{"formula": "Ta₃Ti₅Ba₃LiO₂₁", "sg": "Cmc2₁", "case": "element: Ti", "xc": "r2SCAN, harmonic, at constant volume", "harmonic vibrational heat capacity at 298 K calculated with r2SCAN [J/(mol K)]": 630}
{"formula": "Sr2IrIn2", "sg": "C2/m", "xc": "DFT (r2SCAN)", "energy above the convex hull [meV/atom]": 42, "energy of cohesion [eV atom⁻¹]": 3.59, "D(E_F) [per eV per atom]": 0.56, "γ_bare [mJ/(mol K²)]": 6.55, "ρ [g/cm³]": 6.85, "formation energy with SOC [eV atom⁻¹]": -0.477}
{"formula": "Ca2PdPt3As4", "sg": "P-4m2", "xc": "DFT (r2SCAN)", "energy above the convex hull [meV/atom]": 98, "energy of cohesion [eV atom⁻¹]": 4.48, "D(E_F) [per eV per atom]": 0.50, "γ_bare [mJ/(mol K²)]": 11.7, "ρ [g/cm³]": 9.26, "formation energy with SOC [eV atom⁻¹]": -0.790}
{"formula": "ZnRhSi2", "sg": "P4/nmm", "xc": "PBEsol+DMFT", "coefficient of the T-linear term in the electronic heat capacity [mJ/(mol K²)]": 2.860}
{"formula": "PtCuY₂Ba₂O₈", "sg": "Pnma", "xc": "DFT (r2SCAN)", "vibrational contribution to the entropy at 50 K [J/(mol K)]": 25, "vibrational contribution to the entropy at 100 K [J/(mol K)]": 91, "vibrational contribution to the entropy at 200 K [J/(mol K)]": 224, "vibrational contribution to the entropy at 298 K [J/(mol K)]": 332, "vibrational contribution to the entropy at 600 K [J/(mol K)]": 552, "vibrational contribution to the entropy at 1000 K [J/(mol K)]": 724}
{"formula": "Au₃CuMg₄", "sg": "R3̄m", "xc": "DFT (r2SCAN)", "energy above the convex hull [meV/atom]": 22, "energy of cohesion [eV atom⁻¹]": 3.11, "D(E_F) [per eV per atom]": 0.28, "γ_bare [mJ/(mol K²)]": 5.20, "ρ [g/cm³]": 9.20, "formation energy with SOC [eV atom⁻¹]": -0.489}
{"formula": "ZnAgMg", "sg": "P6̄m2", "xc": "DFT (r2SCAN)", "energy above the convex hull [meV/atom]": 49, "energy of cohesion [eV atom⁻¹]": 2.14, "D(E_F) [per eV per atom]": 0.26, "γ_bare [mJ/(mol K²)]": 1.83, "ρ [g/cm³]": 6.32}
{"formula": "SnRh₈", "sg": "I4/mmm", "xc": "DFT (r2SCAN)", "energy above the convex hull [meV/atom]": 56, "energy of cohesion [eV atom⁻¹]": 5.27, "D(E_F) [per eV per atom]": 1.29, "γ_bare [mJ/(mol K²)]": 27.36, "ρ [g/cm³]": 12.09, "formation energy with SOC [eV atom⁻¹]": -0.072}